DFT (r2SCAN) predicts that Heusler UNi2In has an interband ε2 (0.5 eV) of 96, an interband ε2 (0.75 eV) of 73, an interband ε2 (1 eV) of 38, an interband ε2 (1.25 eV) of 22, an interband ε2 (1.5 eV) of 18 and an interband ε2 (2 eV) of 17.